Q: What does r²SCAN give for tetragonal HfSbTe in P4/nmm?
A: The conventional cell volume is 150.8 Å³, the number of formula units Z is 2 and the volume per atom is 25.14 Å³.

Q: What does r²SCAN give for β-quartz silicon dioxide?
A: The conventional cell volume (Z = 3) is 122.9 Å³.